r²SCAN+rVV10 gives amorphous Sn50Si30Ge20 oxide (remark: a learned potential made the glass) a vibrational entropy at 300 K of 2.16 k_B per atom and a zero-point vibrational energy (ZPVE) of 81.2 meV per atom. r²SCAN+rVV10, harmonic, at constant volume gives Ag2 Ba1 Te4 Tl1 (space group I4mm, tetragonal) a molar heat capacity at constant volume at 298 K (harmonic, r²SCAN) of 196.8 J/(mol K). DFT (r2SCAN) predicts that Co2 Hf2 Pt1 (space group P4/mbm, tetragonal) has a formation energy relative to the convex hull of 114 meV per atom, an atomization energy per atom of 6.12 eV per atom, a N(EF) of 0.62 per eV per atom, a bare Sommerfeld coefficient of 7.35 mJ/(mol K²), a mass density of 14.39 g/cc and a formation energy with SOC of -0.555 eV per atom. PBEsol+DMFT predicts that TaCo6Ag5 (space group Cmmm) has an electronic specific-heat coefficient γ of 263.5 mJ/(mol K²).